DFT results

Ca₂Zn₅Si₃ (P4mm) / r2SCAN meta-GGA / D(EF): 0.21 per eV per atom
Ag₃Bi₃AlS₈ (R3̄m) / r2SCAN meta-GGA / D(EF): 0.29 per eV per atom
Ag₄AuTe₅ (I4/m) / r2SCAN+rVV10 / D(EF): 0.49 per eV per atom
TiPd₆Al₅ (Immm) / r2SCAN meta-GGA / D(EF): 0.46 per eV per atom
Ba₃Ga₂Al₃ (P6₃/mmc) / r2SCAN meta-GGA / D(EF): 0.43 per eV per atom
MgTi₂Co₂Ir₂Al (P4̄m2) / r2SCAN meta-GGA / D(EF): 0.28 per eV per atom
Zr₂NbRu₅B₂ (P4/mbm) / r2SCAN meta-GGA / D(EF): 0.27 per eV per atom
Hf2Ir3Zn2 (C2/m) / r2SCAN meta-GGA / D(EF): 0.40 per eV per atom
Pd₃ZnSb (P2₁/m) / r2SCAN meta-GGA / D(EF): 0.38 per eV per atom
ScMgCo (I4mm) / r2SCAN meta-GGA / D(EF): 0.44 per eV per atom
Sc₅P₂ (P1̄) / r2SCAN meta-GGA / D(EF): 0.72 per eV per atom
HfZrAuC (R3m) / r2SCAN meta-GGA / D(EF): 0.46 per eV per atom
LaY2ScAs4 (P2/m) / r2SCAN+rVV10 / D(EF): 0.082 per eV per atom
Cs₂Yb₂AsP (P4mm) / r2SCAN+rVV10 / D(EF): 0.35 per eV per atom
LaAuZnGe₂ (I4̄m2) / r2SCAN meta-GGA / D(EF): 0.25 per eV per atom
Cr2MnGaN (Pmm2) / r2SCAN meta-GGA / D(EF): 0.57 per eV per atom
AgSnSe₂ (R3̄m) / r2SCAN meta-GGA / D(EF): 0.24 per eV per atom
Y₅SnBi₄ (I4/m) / r2SCAN+rVV10 / D(EF): 0.30 per eV per atom
Y₂V₄Al₃C₃ (C2/c) / r2SCAN meta-GGA / D(EF): 0.65 per eV per atom
Sc₄NiIrCu₂ (R3̄m) / r2SCAN meta-GGA / D(EF): 0.57 per eV per atom
FeRu₂Ir₆ (C2/m) / r2SCAN meta-GGA / D(EF): 0.89 per eV per atom
MgAuZn₄ (F4̄3m) / r2SCAN meta-GGA / D(EF): 0.37 per eV per atom
NdCo₉Si₂ (I4₁/amd) / r2SCAN meta-GGA / D(EF): 0.70 per eV per atom
Rh5Ga4Ge (P4/mmm) / r2SCAN meta-GGA / D(EF): 0.36 per eV per atom
CaRuAsF (P4/nmm) / r2SCAN meta-GGA / D(EF): 0.22 per eV per atom
Pd₁₂Au₃Sb (P4/mmm) / r2SCAN meta-GGA / D(EF): 0.98 per eV per atom
Ni₄ZnGa (C2/m) / r2SCAN meta-GGA / D(EF): 0.65 per eV per atom
Ta₃W (R3̄m) / r2SCAN meta-GGA / D(EF): 0.99 per eV per atom
TiCoPt2 (I4/mmm) / r2SCAN meta-GGA / D(EF): 0.44 per eV per atom
ScIrGaAl4 (P4/mmm) / r2SCAN meta-GGA / D(EF): 0.25 per eV per atom
Cu6Zn2Ge (P-1) / r2SCAN meta-GGA / D(EF): 0.26 per eV per atom
Hf₄InSn (Cmmm) / r2SCAN meta-GGA / D(EF): 0.74 per eV per atom